DFT results

When monoclinic NaIr4S8 [Cm, no. 8] is calculated with r2SCAN meta-GGA, the partial DOS of Ir 5d states at E_F per eV and Ir atom is 0.37 and the partial DOS of S 3p states at E_F per eV and S atom is 0.27.

We ran r2SCAN meta-GGA on orthorhombic Ca2Pt4Al3 [Cmce, no. 64] and found that its partial DOS of Ca 3d states at E_F per eV and Ca atom is 0.27, its partial DOS of Pt 5d states at E_F per eV and Pt atom is 0.17 and its partial DOS of Al 3p states at E_F per eV and Al atom is 0.35.